{"formula": "ScAgGe", "sg": "P-62m", "case": "hole carriers", "xc": "HSE06 + spin-orbit coupling", "(S²σ/τ)_max at T = 300 K [×10¹⁰ W/(m K² s)]": 7.3, "(S²σ/τ)_max at T = 600 K [×10¹⁰ W/(m K² s)]": 14, "(S²σ/τ)_max at T = 900 K [×10¹⁰ W/(m K² s)]": 20}
{"formula": "Na2CuAs", "sg": "Cmcm", "case": "holes", "xc": "HSE06 + spin-orbit coupling", "(S²σ/τ)_max at T = 300 K [×10¹⁰ W/(m K² s)]": 11, "(S²σ/τ)_max at T = 600 K [×10¹⁰ W/(m K² s)]": 29, "(S²σ/τ)_max at T = 900 K [×10¹⁰ W/(m K² s)]": 48}
{"formula": "C12H12Br2CdN2O2", "sg": "P-1", "case": "hole carriers", "xc": "HSE06 + spin-orbit coupling", "remark": "The holes are so heavy that they may hop rather than move in bands, which the calculation assumes", "(S²σ/τ)_max at T = 300 K [×10¹⁰ W/(m K² s)]": 7.2, "(S²σ/τ)_max at T = 600 K [×10¹⁰ W/(m K² s)]": 13, "(S²σ/τ)_max at T = 900 K [×10¹⁰ W/(m K² s)]": 15}
{"formula": "ordered WSe0.5S1.5", "sg": "Pm", "case": "n-type conduction", "xc": "HSE06 + spin-orbit coupling", "(S²σ/τ)_max at T = 300 K [×10¹⁰ W/(m K² s)]": 17, "(S²σ/τ)_max at T = 600 K [×10¹⁰ W/(m K² s)]": 52, "(S²σ/τ)_max at T = 900 K [×10¹⁰ W/(m K² s)]": 88}
{"formula": "BaSrSn", "sg": "Pnma", "case": "hole carriers", "xc": "r2SCAN + spin-orbit coupling", "remark": "The undoped crystal's own electrons and holes change the coefficient by 10 μV/K or more up to 10¹⁹ per cm³ at 600 K and up to 10²⁰ at 900 K, and the second set's often at heavier doping and lower temperature too. Those values, of which some even have their sign reversed, hang on the gap, and on giving electrons and holes the same relaxation time. r2SCAN usually makes a gap too narrow. HSE06 gives these bands a gap of 0.33 eV", "(S²σ/τ)_max at T = 300 K [×10¹⁰ W/(m K² s)]": 6.1, "(S²σ/τ)_max at T = 600 K [×10¹⁰ W/(m K² s)]": 11, "(S²σ/τ)_max at T = 900 K [×10¹⁰ W/(m K² s)]": 14}
{"formula": "YAlS3", "sg": "Pnma", "case": "holes", "xc": "r2SCAN + spin-orbit coupling", "(S²σ/τ)_max at T = 300 K [×10¹⁰ W/(m K² s)]": 6.5, "(S²σ/τ)_max at T = 600 K [×10¹⁰ W/(m K² s)]": 20, "(S²σ/τ)_max at T = 900 K [×10¹⁰ W/(m K² s)]": 32}
{"formula": "SrZrO3 (strontium zirconate)", "sg": "Cmcm", "case": "hole carriers", "xc": "HSE06 + spin-orbit coupling", "(S²σ/τ)_max at T = 300 K [×10¹⁰ W/(m K² s)]": 15, "(S²σ/τ)_max at T = 600 K [×10¹⁰ W/(m K² s)]": 38}
{"formula": "Cu2HfTe3", "sg": "C2/m", "case": "n-type conduction", "xc": "HSE06 + spin-orbit coupling", "(S²σ/τ)_max at T = 300 K [×10¹⁰ W/(m K² s)]": 7.6, "(S²σ/τ)_max at T = 600 K [×10¹⁰ W/(m K² s)]": 19, "(S²σ/τ)_max at T = 900 K [×10¹⁰ W/(m K² s)]": 28}